First-principles data

Task: estimate the GGA-PBE result for Th2Zn17-type Sm₂Fe₁₅Al₂.
Answer: volume of the unit cell (hexagonal axes, 57 atoms) 771.2 Å³

Task: estimate the GGA-PBEsol result for NbTaV in Imma.
Answer: volume of the unit cell (Z = 4) 199.0 Å³ and volume per atom 16.58 Å³

Task: estimate the r2SCAN meta-GGA result for Sc3Mg7N2 in P63/mmc.
Answer: volume of the unit cell (24 atoms) 457.4 Å³

Task: estimate the AM05 result for monoclinic tungsten aluminum indium selenide W₂AlInSe₈ in Cm.
Answer: volume of the unit cell 529.8 Å³, number of atoms in the cell 24 and volume per atom 22.08 Å³

Q: What does optPBE-vdW give for scheelite-type lutetium orthovanadate in I4₁/a?
A: The volume of the unit cell is 281.2 Å³ and the number of atoms in the cell is 24.

Q: What does GGA-PBEsol give for orthorhombic C1 Ge2 N4 in Aea2?
A: The volume of the unit cell is 415.0 Å³ and the number of formula units Z is 4.

Q: What does DFT-LDA give for orthorhombic sodium lithium oxide NaLi₂O₉ in Imm2?
A: The volume of the unit cell is 232.4 Å³ and the number of atoms in the cell is 24.

Task: estimate the r2SCAN meta-GGA result for orthorhombic MgPdPtAu intermetallic in Pmmm.
Answer: volume of the unit cell (4 atoms) 63.12 Å³

Q: What does r²SCANh give for monoclinic Au1 Ge8 Sc15 Se32 in C2/m?
A: The volume of the unit cell (112 atoms) is 2867 Å³.

Task: estimate the r2SCAN meta-GGA result for trigonal barium calcium bromide BaCa₂Br₆ in P3̄1m.
Answer: volume of the unit cell 332.8 Å³ and number of formula units Z 1

Q: What does MACE-MPA-0 (machine-learned potential) give for orthorhombic Nb₂Pd intermetallic in Fmmm?
A: The volume of the unit cell (Z = 4) is 203.6 Å³ and the volume per atom is 16.97 Å³.

Task: estimate the HSE06 hybrid DFT result for tetragonal Pb3 Se1 Sn2 Te4 in I4/mmm.
Answer: volume of the unit cell (20 atoms) 652.5 Å³

Task: estimate the MACE-MPA-0+D3(BJ) (machine-learned potential) result for tetragonal strontium hafnium zirconium oxide Sr₂HfZrO₆ in I4/m.
Answer: volume of the unit cell 278.6 Å³ and number of atoms in the cell 20

Task: estimate the r2SCAN meta-GGA result for monoclinic Co1 Cs1 P2 S2 Zr3 in P2₁/m.
Answer: volume of the unit cell (Z = 2) 365.9 Å³

Task: estimate the r²SCAN+rVV10 result for MgInAsTe in P-3m1.
Answer: volume of the unit cell (8 atoms) 214.7 Å³ and volume per atom 26.84 Å³

Task: estimate the GGA-PBEsol result for Ti2FeIr2CoAl2 in P-4m2.
Answer: volume of the unit cell (8 atoms) 104.6 Å³

Q: What does vdW-DF-C09 give for rhombohedral B6 Si1 in R3̄m?
A: The volume of the unit cell (hexagonal axes) is 396.2 Å³ and the number of atoms in the cell is 42.

Q: What does HSE06 hybrid DFT give for orthorhombic N1 Si1 Zr3 in Cmcm?
A: The volume of the unit cell (Z = 4) is 328.2 Å³.

Task: estimate the GFN1-xTB (tight binding) result for trigonal Ge7 Si5 in P3m1.
Answer: volume of the unit cell (Z = 1) 278.9 Å³

Q: What does PET-OMat-S (machine-learned potential) give for orthorhombic C1 Si2 Sn1 in Pmm2?
A: The volume of the unit cell is 145.4 Å³ and the number of atoms in the cell is 8.

Q: What does GGA-PBE give for cubic hafnium rhenium ruthenium silicide Hf₂ReRu₃Si₂ in Pn3̄m?
A: The volume of the unit cell is 240.0 Å³ and the number of atoms in the cell is 16.

Q: What does r²SCAN+rVV10 give for scheelite-type yttrium orthovanadate in I4₁/a?
A: The volume of the unit cell (Z = 4) is 280.6 Å³.

Q: What does PET-OMAD-S (machine-learned potential) give for rhombohedral Ge2 S3 Se1 in R3̄m?
A: The volume of the unit cell (hexagonal axes) is 702.3 Å³ and the number of formula units Z is 6.

Task: estimate the vdW-DF3-opt2 result for hexagonal MoPt₃Pd₃ intermetallic in P6₃/m.
Answer: volume of the unit cell 210.9 Å³ and number of atoms in the cell 14